Computed values

[r²SCAN+rVV10] olivine-type Ca2GeS4: volume = 25.0 A^3/atom
[r²SCAN+rVV10] CsRh2P2 (space group #139): magnetic moment per atom = 0.00 μ_B/atom